First-principles data

formula	space group	method	reflectivity for light of wavelength 450 nm [%]	reflectivity for light of wavelength 550 nm [%]	reflectivity for light of wavelength 633 nm [%]	reflectivity for light of wavelength 650 nm [%]
orthorhombic Ag5 Ca3 Ga6	Immm	DFT (r2SCAN)	63	65	68	69
tetragonal Ni4 Sn6 Y1	I-42m	DFT (r2SCAN)	53	56	55	54
monoclinic Cu1 Si2 Sr1	P21/m	DFT (r2SCAN)	46	44	45	45
hexagonal Fe2 Zn3 Zr3	P-62m	DFT (r2SCAN)	57	53	59	60
La2Ni4GeP3	P4mm	DFT (r2SCAN)	40	46	53	53
tetragonal Ga1 Mg2 Si1 Sr1	I4mm	DFT (r2SCAN)	46	53	55	54
tetragonal Nb2 Ni1 Pd1	P4/mmm	DFT (r2SCAN)	55	59	68	69
orthorhombic As2 Ba1 Mg1	Fmm2	r2SCAN+rVV10	32	27	30	31
tetragonal Ge2 Ir1 Rh1 Y1	P4/nmm	DFT (r2SCAN)	44	47	50	52
rhombohedral Ag1 Mg2 Zn3	R-3m	DFT (r2SCAN)	78	73	74	74
triclinic Ir1 Ru2 V1	P1	DFT (r2SCAN)	70	68	66	66
cubic Ir2 Ti1 Zn1	Fm-3m	DFT (r2SCAN)	45	55	59	59
orthorhombic Al1 In1 Y2	Amm2	DFT (r2SCAN)	37	45	48	49
cubic Pt1 Sn1 Zn1	F-43m	DFT (r2SCAN)	30	73	86	87
PtAuZn6	C2/m	DFT (r2SCAN)	61	72	76	76
tetragonal Cu1 Pd3 Zr8	P4/mmm	DFT (r2SCAN)	60	62	63	63